crystal & symmetry & method & result \\
\hline
triclinic C3H7O8Yb & P-1 & r2SCAN+rVV10 & Yb 5d PDOS per atom integrated over occupied states 1.1; occupied Yb 5d band centre relative to the VBM -3.81 eV; Yb 4f PDOS per atom integrated over occupied states 13; occupied Yb 4f band centre relative to the VBM -1.19 eV; H 1s PDOS per atom integrated over occupied states 0.6; occupied H 1s band centre relative to the VBM -6.13 eV \\
tetragonal Ga16Pt3La4 & P4/mmm & r²SCAN & Ga 4s PDOS per atom integrated over occupied states 1.1; DOS-weighted average of E − EF over occupied Ga 4s states -6.43 eV; Ga 4p PDOS per atom integrated over occupied states 1.9; DOS-weighted average of E − EF over occupied Ga 4p states -3.38 eV \\
monoclinic RhInCa2O6 & P21/c & r²SCAN & In 5s PDOS per atom integrated over occupied states 0.5; occupied In 5s band centre relative to the VBM -5.96 eV; In 5p PDOS per atom integrated over occupied states 0.7; occupied In 5p band centre relative to the VBM -4.12 eV; Rh 4d PDOS per atom integrated over occupied states 6.7; occupied Rh 4d band centre relative to the VBM -4.30 eV \\
orthorhombic Zn2PdMg & Pmmn & r²SCAN & Pd 4d PDOS per atom integrated over occupied states 9.6; DOS-weighted average of E − EF over occupied Pd 4d states -3.44 eV; Zn 3d PDOS per atom integrated over occupied states 10; DOS-weighted average of E − EF over occupied Zn 3d states -7.64 eV \\